[SevenNet-l3i5+D3(BJ) (machine-learned potential)] C12H10Cl2CdN2O4 [P-1]: volume of the conventional unit cell = 319.0 Å³, number of formula units Z = 1, volume per atom = 10.29 Å³
[DFT-PBEsol] CrTi5ZrN7 [R3m]: volume of the conventional unit cell (hexagonal axes, Z = 3) = 399.5 Å³
[Stillinger-Weber (force field)] ordered CdS0.75Se0.25 [P3m1]: volume of the conventional unit cell = 204.2 Å³, number of atoms in the cell = 8, volume per atom = 25.52 Å³
[PBEsol+U] LaAgO2 [P63/mmc]: volume of the conventional unit cell (Z = 2) = 153.7 Å³, volume per atom = 19.21 Å³
[DFT (LDA)] MgLaAgSi2 [I-4m2]: volume of the conventional unit cell = 192.4 Å³, number of atoms in the cell = 10
[MACE-MPA-0 (machine-learned potential)] Sm3S4 [I-43d]: volume of the conventional unit cell (28 atoms) = 610.2 Å³, volume per atom = 21.79 Å³
[DFT-PBEsol] Y6NbO12 [R-3]: volume of the conventional unit cell (hexagonal axes, Z = 3) = 757.3 Å³
[SevenNet-l3i5 (machine-learned potential)] HfGa2-type TiAl2: volume of the conventional unit cell (Z = 8) = 382.7 Å³